Computed values

| Crystal | Space group | Case | Method | Remark | Result |
|---|---|---|---|---|---|
| orthorhombic Cs2NaGdP2 | Ibam | - | r²SCAN+rVV10 | - | bulk modulus 25 GPa |
| rhombohedral CoTiO3 (cobalt(II) titanate) | R-3 | - | r²SCAN+U | - | mean Bader basin volume (Co) 9.2 Å³; mean Bader basin volume (Ti) 6.9 Å³; mean Bader basin volume (O) 11.9 Å³ |
| A-type samaria | - | (01-13) facet | r2SCAN | - | surface energy 1.20 J/m² |
| hexagonal NaHg2 | P6/mmm | - | r2SCAN | - | plasma frequency 6.41 eV; rms Fermi velocity 11.0 ×10⁵ m/s; resistivity times mean free path 13.6 ×10⁻¹⁶ Ω m²; lowest plasma frequency 5.86 eV; highest plasma frequency 7.38 eV; resistivity times mean free path along best axis 10.9 ×10⁻¹⁶ Ω m² |
| layered LCO | R-3m | based on the r²SCAN + U crystal structure | evGW0 | - | calculated least direct gap 3.44 eV |
| orthorhombic SrNiIn | Pnma | - | r2SCAN | - | colour CIELAB (L*) 80; colour CIELAB (a*) -3; colour CIELAB (b*) 4; colour CIELAB (C*) 5 |
| tetragonal Ag2MgSnS4 | I-4 | holes | r²SCAN with spin–orbit coupling | The undoped crystal's own electrons and holes change the coefficient by 10 μV/K or more up to 10¹⁸ per cm³ at 900 K, and the second set's often at heavier doping and lower temperature too. Those values hang on the gap, and on giving electrons and holes the same relaxation time. r2SCAN usually makes a gap too narrow. HSE06 gives these bands a gap of 1.94 eV | Seebeck coefficient at 300 K (doping 1e+18 per cm³) 556 μV/K; Seebeck coefficient at 300 K (doping 1e+19 per cm³) 362 μV/K; Seebeck coefficient at 300 K (doping 1e+20 per cm³) 197 μV/K; Seebeck coefficient at 300 K (doping 1e+21 per cm³) 85 μV/K |
| tetragonal Sc3Pd12Bi | P4/mmm | - | r2SCAN | - | colour CIELAB (L*) 81; colour CIELAB (a*) -2; colour CIELAB (b*) -6; colour CIELAB (C*) 7 |
| monoclinic HfTi2Ni3PdAs4 | Pm | - | r2SCAN | - | states at the Fermi level per eV per atom of its element (Hf 5d) 0.20; states at the Fermi level per eV per atom of its element (Ti 3d) 0.42; states at the Fermi level per eV per atom of its element (Ni 3d) 0.17; states at the Fermi level per eV per atom of its element (Pd 4d) 0.073; states at the Fermi level per eV per atom of its element (As 4s) 0.005; states at the Fermi level per eV per atom of its element (As 4p) 0.069 |
| tetragonal CaCuZnGa2 | I-4m2 | - | r2SCAN | - | width of hyperbolic range 0.00 eV; mean interband ε2 from 800 to 2500 nm 20 |
| cubic Fr2LiYbCl6 | Fm-3m | - | r²SCAN+rVV10 | - | nearest neighbours (Yb–Cl) 2.60 Å; nearest neighbours (Li–Cl) 2.61 Å; nearest neighbours (Fr–Cl) 3.68 Å |
| GeSeS | P21/c | interstitial Se | HSE06 | - | transition level above valence band (+2/+1) 0.07 eV; transition level below conduction band (+2/+1) 2.54 eV; transition level above valence band (+1/0) 0.41 eV; transition level below conduction band (+1/0) 2.20 eV |
| orthorhombic Cu2RhGe | Fmmm | - | r2SCAN | - | interband ε2 (3 eV) 14; interband ε2 (5 eV) 8.9 |
| monoclinic IrAg2Zn5 | C2/m | - | N12 | - | density of states within about 0.4 eV of the Fermi level 0.298 states/eV per atom |
| tetragonal CrVAsO6 | P4_2nm | - | r²SCAN with spin–orbit coupling | - | orbital moments (spins along c, Cr) -0.026 μB; orbital moments (spins along c, V) -0.018 μB; orbital moments (spins along a, Cr) -0.025 μB; orbital moments (spins along a, V) -0.015 μB |
| orthorhombic MgScTiS4 | Imma | - | r2SCAN | - | resistivity times mean free path along worst axis 206 ×10⁻¹⁶ Ω m²; spin polarisation of current 100 % |
| rhombohedral Cu3VTeS3 | R3m | at a temperature of 300 K | r2SCAN | - | cubic forces at classical thermal displacements percent of harmonic 20; four phonon percent of heat carrying phonons scattering 12; tunnelling percent of conductivity 1 |
| PuSb2 | Cmce | - | r²SCAN+rVV10 | - | states at the Fermi level per eV per atom of its element (Pu 6d) 0.15; states at the Fermi level per eV per atom of its element (Pu 5f) 0.75; states at the Fermi level per eV per atom of its element (Sb 5s) 0.019; states at the Fermi level per eV per atom of its element (Sb 5p) 0.21 |
| orthorhombic Nb3VSn2 | Amm2 | - | optB86b-vdW | - | density of states within about 0.2 eV of the Fermi level 0.543 states/eV per atom |
| Mg2CdSeS2 | Cmc21 | N on Se's site, in the growth that favours it most | r²SCAN+rVV10 with HSE06 band edges | - | formation energy with Fermi level at valence band top (charge +3) 4.15 eV; formation energy with Fermi level at valence band top (charge +2) 3.47 eV; formation energy with Fermi level at valence band top (charge +1) 3.93 eV; formation energy with Fermi level at valence band top (charge 0) 3.35 eV; formation energy with Fermi level at valence band top (charge -1) 4.34 eV |
| rhombohedral GaAl4N5 | R3m | temperature: 300, grain: 20 | r2SCAN | - | lattice thermal conductivity along c at 300 K by the Boltzmann equation in r2SCAN 68.35 W/(m K) |
| tetragonal LaYMn4Si4 | P4/mmm | - | r2SCAN | - | formation energy -0.63 eV per atom |
| monoclinic ZrPdSi3 | P2/m | - | r2SCAN | - | elastic constant (C11) 209 GPa; elastic constant (C12) 91.6 GPa; elastic constant (C13) 118 GPa; elastic constant (C22) 207 GPa; elastic constant (C23) 105 GPa; elastic constant (C33) 262 GPa |
| tetragonal AgZn2GaO4 | I-42m | at 16 GPa | PBEsol | - | density of states within about 0.2 eV of the Fermi level 0.157 states/eV per atom |